{"formula": "Sc6Sb2Te3Se", "sg": "C2/m", "xc": "r²SCAN", "bulk modulus [GPa]": 69}
{"formula": "lithium carbide", "sg": "Immm", "case": "T = 300 K", "xc": "r²SCAN", "frequency below which heat is carried (90%) [cm-1]": 289}
{"formula": "Cd2Hg2MgTe5", "sg": "I-4m2", "xc": "r2SCAN+rVV10", "remark": "without LO-TO splitting", "highest zone-center phonon [cm-1]": 269}
{"formula": "calcium nitride", "sg": "Ia-3", "case": "T = 600 K", "xc": "r²SCAN", "cubic forces at classical thermal displacements percent of harmonic": 22, "four phonon percent of heat carrying phonons scattering": 5, "tunnelling percent of conductivity": 26}
{"formula": "YMgZn0.762Al0.238", "sg": "P-62m", "case": "random mixed crystal", "xc": "r²SCAN", "volume [Å³/atom]": 22.9}
{"formula": "AlRbS2", "sg": "P4_2/m", "xc": "DFT-LDA", "formation energy [eV/atom]": -1.34}
{"formula": "Cs2GeP4O13", "sg": "P-1", "xc": "HSE", "theoretical band gap [eV]": 6.53}
{"formula": "Ni2LaCa3", "sg": "C2/m", "xc": "r2SCAN+rVV10", "volume [Å³/atom]": 28.6}
{"formula": "Rb3KC2O6", "sg": "P-3m1", "xc": "r²SCAN", "mean Bader basin volume (Rb) [Å³]": 26.7, "mean Bader basin volume (K) [Å³]": 18.2, "mean Bader basin volume (C) [Å³]": 3.5, "mean Bader basin volume (O) [Å³]": 17.7}
{"formula": "CuNaKP2O7", "sg": "P2_1/c", "xc": "r2SCAN+U", "electrons per atom (filled shells, K 3p)": 6.0, "band centre from the valence band top (filled shells, K 3p) [eV]": -10.89, "electrons per atom (filled shells, Cu 3d)": 9.2, "band centre from the valence band top (filled shells, Cu 3d) [eV]": -3.02, "electrons per atom (filled shells, P 3p)": 1.1, "band centre from the valence band top (filled shells, P 3p) [eV]": -5.11}
{"formula": "NaZnSb", "sg": "P-6m2", "xc": "r²SCAN", "theoretical band gap [eV]": 0.36}
{"formula": "Ho2Te4O11", "sg": "C2/c", "xc": "r²SCAN", "hole Frohlich coupling": 4.25, "hole polaron binding [meV]": 233, "mean longitudinal polar phonon [meV]": 51}
{"formula": "AlIrHfSr", "sg": "F-43m", "xc": "PET-OMat-S (machine-learned potential)", "shear modulus (Hill average) [GPa]": 23.20, "Young's modulus (Hill average) [GPa]": 64.96, "elastic constant C11 [GPa]": 160.2, "elastic constant C12 [GPa]": 81.93, "elastic constant C44 [GPa]": 16.12, "Poisson's ratio (Hill average)": 0.400}
{"formula": "rhombohedral lanthanum aluminate", "case": "T = 300 K", "xc": "r²SCAN", "cubic forces at classical thermal displacements percent of harmonic": 12, "four phonon percent of heat carrying phonons scattering": 10, "tunnelling percent of conductivity": 8}
{"formula": "ScCd2NaSe3S", "sg": "Cm", "xc": "r2SCAN+rVV10", "hole mass (harmonic mean over directions) [m_e]": 0.929}
{"formula": "Zn5Rh6Sb", "sg": "Immm", "xc": "r²SCAN", "reflectance (450 nm) [%]": 51, "reflectance (550 nm) [%]": 52, "reflectance (633 nm) [%]": 51, "reflectance (650 nm) [%]": 51}
{"formula": "B2 AuMg", "xc": "r²SCAN", "shear modulus [GPa]": 33.5, "Young's modulus [GPa]": 89.7, "Poisson ratio": 0.34, "density [g/cm³]": 10.5, "hydrostatic bulk modulus [GPa]": 92.5, "universal anisotropy index": 2.5}
{"formula": "hexagonal barium cobaltite", "xc": "r2SCAN+rVV10", "remark": "the magnetic order is undecided", "magnetic moment [μB/atom]": 0.20}
{"formula": "Fe2Zr3Hf2", "sg": "C2/m", "xc": "r2SCAN + spin-orbit coupling", "magnetic anisotropy constant [MJ/m³]": 0.74, "magnetic anisotropy energy [meV per magnetic atom]": 0.31}
{"formula": "Mg3Ru2PtSn3", "sg": "P-62m", "xc": "r²SCAN", "absorption of a small sphere in water (400 to 700 nm) [μm²/μm³]": 15, "absorption of a small sphere in water (700 to 1350 nm) [μm²/μm³]": 6.7}
{"formula": "wurtzite ZnO", "sg": "P63mc", "case": "Sb on Zn's site", "xc": "HSE", "remark": "further charges may be stable", "transition level above valence band (+3/+2) [eV]": 1.13, "transition level below conduction band (+3/+2) [eV]": 1.40, "transition level above valence band (+2/+1) [eV]": 1.37, "transition level below conduction band (+2/+1) [eV]": 1.16, "transition level below conduction band (+1/0) [eV]": 0.03}
{"formula": "CaSrLi4Si2O8", "sg": "Pbcm", "xc": "r²SCAN", "electron effective mass [m_e]": 0.62}
{"formula": "MgNa6S4", "sg": "P6_3mc", "case": "H_i", "xc": "DD-RSH-CAM", "transition level above valence band (+1/-1) [eV]": 3.13, "transition level below conduction band (+1/-1) [eV]": 1.72}
{"formula": "UO2(O2)·4H2O", "sg": "C2/c", "xc": "r2SCAN+rVV10", "rms displacement along one axis at 298 K (U) [Å]": 0.110, "rms displacement along one axis at 298 K (O) [Å]": 0.148, "rms displacement along one axis at 298 K (H) [Å]": 0.190}